Simulation summary

Crystal & Symmetry & Functional & Result & experimental value \\
\hline
NiO (nickel(II) oxide) & R-3m, #166 & PBEsol+SOC & highest spin moment of any atom 1.259 Bohr magnetons; maximum magnitude of the site-projected orbital moment 0.123 Bohr magnetons & ordered moment = 2 μB (rhombohedral, for Ni, neutron diffraction) \\
PtVSSe3 & Cm, #8 & r²SCAN+D3(BJ) & highest spin moment of any atom 1.245 Bohr magnetons & - \\